Crystal & Space group & Case & Functional & Reorganisation energy λ for hole capture by a centre of charge 0 [eV] & 300 K emission peak width (FWHM) for capture of a VBM hole by the 0 charge state [eV] \\
\hline
Hf2ON2 & I4/mmm & S on N's site & r2SCAN with HSE06 band edges & 1.13 & 0.61 \\